Simulation summary

Zr3O5(O2) in P21/c was studied in r²SCAN+rVV10, where its density equals 5.90 g/cc, its energy relative to competing phases equals 131 meV/atom and its cohesive energy equals 7.09 eV/atom. Within r²SCAN+rVV10, amorphous Ta52Ba19Ga17Ge12 oxide (remark: a learned potential made the glass) is found to have a density of 6.53 g/cc.